DFT results

* Y$_{4}$Al$_{2}$O$_{9}$ (yttrium aluminum monoclinic) (P2$_{1}$/c, No. 14), Vac$_{Y}$, Wyck. 4e, frac. coords 0.41 0.63 0.06, defect's lowest-energy growth limit: r2SCAN with HSE06 band edges E$_{f}$(q = +3, E$_{F}$ = E$_{VBM}$) 3.48 eV, E$_{f}$(q = +2, E$_{F}$ = E$_{VBM}$) 3.73 eV, E$_{f}$(q = +1, E$_{F}$ = E$_{VBM}$) 4.64 eV, E$_{f}$(q = 0, E$_{F}$ = E$_{VBM}$) 6.03 eV, E$_{f}$(q = -1, E$_{F}$ = E$_{VBM}$) 7.81 eV, E$_{f}$(q = -2, E$_{F}$ = E$_{VBM}$) 9.23 eV
* Mg2Zn2SSe3 (P3m1), +2% uniaxial strain along [11-20], other dimensions held: PBEsol lowest optical phonon frequency at Γ (imaginary shown as negative) 37.47 cm^-1, relative permittivity ε$_{r}$ (electronic contribution, averaged over directions) 5.786, static refractive index n(0) averaged over directions 2.405